| Compound | Symmetry | Theory | Remark | Result |
|---|---|---|---|---|
| silver(III) oxide (Ag₂O₃) | Fdd2 | PET-OMat-S+D3(BJ) (machine-learned potential) | - | unit cell volume (Z = 8) 501.2 Å³ |
| GaMnRh | Pnma | SevenNet-l3i5 (machine-learned potential) | not the ground state | unit cell volume (12 atoms) 169.4 Å³ |
| Cr₅V₃ | P4/mmm | mBEEF | - | unit cell volume 93.22 Å³; number of atoms in the cell 8; volume per atom 11.65 Å³ |
| Pt₃Sc₂Ta | Immm | HISS | - | volume of the conventional unit cell 217.1 Å³; number of atoms in the cell 12; volume per atom 18.09 Å³ |
| SnYb | P4/mmm | DFT-r2SCAN | - | unit cell volume 52.80 Å³; number of atoms in the cell 2 |
| O₄PbZn₂ | Fd3̄m | DFT-r2SCAN | - | unit cell volume 681.0 Å³; number of atoms in the cell 56; volume per atom 12.16 Å³ |
| CTeTiZn | R3m | DFT-PBE | - | unit cell volume (hexagonal axes) 238.0 Å³; number of formula units Z 3; volume per atom 19.83 Å³ |
| C6H12Se2 | P-1 | PET-OMAD-S+D3(BJ) (machine-learned potential) | - | volume of the unit cell (40 atoms) 386.9 Å³ |